Simulation summary

monoclinic LiYO2 (P2_1/c, #14); r2SCAN; C46: -0.4 GPa
orthorhombic MgCu6Zn5 (Cmmm, #65); r2SCAN; N(EF): 0.23 per eV per atom
monoclinic CePd2Sn2 (P2_1/m, #11); r2SCAN; abs(m_spin) on Ce (SOC): 1.02 μ_B
tetragonal CaScSn (P4/nmm, #129); r2SCAN; ρ × λ (worst axis): 207 ×10⁻¹⁶ Ω m²; transport spin polarization Pt: 100 %